Computed values

Crystal, Space group, System, Theory, "Mobility of electrons along the most favourable axis, calculated with full matrix elements [cm²/Vs]", Electron mobility weighted by the density-of-states effective mass to the power 3/2 [cm²/Vs], Electron transport relaxation time τe [fs], Share of electron resistivity from LA and TA phonon scattering (nearest 5%) [%], "m*_DOS (electrons, HSE06 bands) [m_0]"
Na2O, Fm-3m, carriers: electrons, "PBEsol, with HSE06's band energies", 100, 23, 22, 0.0, 0.38